Within r2SCAN+rVV10, La6Au2PN (No. 14) is found to have an electrons per atom (filled shells, La 5d) of 2.1, a band centre from the Fermi level (filled shells, La 5d) of -1.79 eV, an electrons per atom (filled shells, La 4f) of 0.1, a band centre from the Fermi level (filled shells, La 4f) of -2.03 eV, an electrons per atom (filled shells, Au 5d) of 9.5 and a band centre from the Fermi level (filled shells, Au 5d) of -4.86 eV.
Within r2SCAN+rVV10, RbMg4Sb2As (No. 123) is found to have an electrons per atom (filled shells, As 4s) of 1.8, a band centre from the valence band top (filled shells, As 4s) of -10.85 eV, an electrons per atom (filled shells, As 4p) of 5.0 and a band centre from the valence band top (filled shells, As 4p) of -2.84 eV.
YRuGa3 (No. 221) was studied in r2SCAN, where its electrons per atom (filled shells, Y 4d) equals 2.3, its band centre from the Fermi level (filled shells, Y 4d) equals -2.65 eV, its electrons per atom (filled shells, Ru 4d) equals 7.4, its band centre from the Fermi level (filled shells, Ru 4d) equals -2.08 eV, its electrons per atom (filled shells, Ga 4s) equals 1.0 and its band centre from the Fermi level (filled shells, Ga 4s) equals -6.63 eV.
Within r2SCAN+rVV10, Ba2OI2 (Ibam) is found to have an electrons per atom (filled shells, Ba 5p) of 6.0, a band centre from the valence band top (filled shells, Ba 5p) of -11.16 eV, an electrons per atom (filled shells, O 2p) of 5.4, a band centre from the valence band top (filled shells, O 2p) of -0.54 eV, an electrons per atom (filled shells, I 5p) of 5.7 and a band centre from the valence band top (filled shells, I 5p) of -1.58 eV.
Within r2SCAN, Li8PoO6 (No. 148) is found to have an electrons per atom (filled shells, Po 6p) of 1.8, a band centre from the valence band top (filled shells, Po 6p) of -4.87 eV, an electrons per atom (filled shells, O 2p) of 5.3 and a band centre from the valence band top (filled shells, O 2p) of -2.49 eV.
Nb9Mo (P21/m) was studied in r2SCAN, where its electrons per atom (filled shells, Nb 4d) equals 4.2, its band centre from the Fermi level (filled shells, Nb 4d) equals -1.70 eV, its electrons per atom (filled shells, Mo 4d) equals 5.3 and its band centre from the Fermi level (filled shells, Mo 4d) equals -1.92 eV.
Ca7In3N2 (Cmmm) was studied in r2SCAN, where its electrons per atom (filled shells, In 5s) equals 1.5, its band centre from the Fermi level (filled shells, In 5s) equals -5.11 eV, its electrons per atom (filled shells, In 5p) equals 3.1, its band centre from the Fermi level (filled shells, In 5p) equals -1.04 eV, its electrons per atom (filled shells, N 2p) equals 4.9 and its band centre from the Fermi level (filled shells, N 2p) equals -1.86 eV.
FePd4Zn3 (P4/mmm) was studied in r2SCAN, where its electrons per atom (filled shells, Fe 3d) equals 6.5, its band centre from the Fermi level (filled shells, Fe 3d) equals -3.50 eV, its electrons per atom (filled shells, Pd 4d) equals 9.5, its band centre from the Fermi level (filled shells, Pd 4d) equals -3.37 eV, its electrons per atom (filled shells, Zn 3d) equals 10 and its band centre from the Fermi level (filled shells, Zn 3d) equals -7.48 eV.
Hf2InP (No. 166) was studied in r2SCAN, where its electrons per atom (filled shells, P 3p) equals 3.6 and its band centre from the Fermi level (filled shells, P 3p) equals -4.75 eV.
CrPaAsO6 (P-31c) was studied in r2SCAN+U, where its electrons per atom (filled shells, Cr 3d) equals 4.1, its band centre from the Fermi level (filled shells, Cr 3d) equals -3.32 eV, its electrons per atom (filled shells, Pa 6d) equals 1.5, its band centre from the Fermi level (filled shells, Pa 6d) equals -5.08 eV, its electrons per atom (filled shells, Pa 5f) equals 1.5 and its band centre from the Fermi level (filled shells, Pa 5f) equals -3.38 eV.
Within r2SCAN+rVV10, C8H11N3O4Zn (No. 2) is found to have an electrons per atom (filled shells, N 2p) of 3.9, a band centre from the valence band top (filled shells, N 2p) of -4.62 eV, an electrons per atom (filled shells, H 1s) of 0.6 and a band centre from the valence band top (filled shells, H 1s) of -5.53 eV.
C16H16N2O (No. 4) was studied in r2SCAN+rVV10, where its electrons per atom (filled shells, N 2p) equals 3.8 and its band centre from the valence band top (filled shells, N 2p) equals -4.21 eV.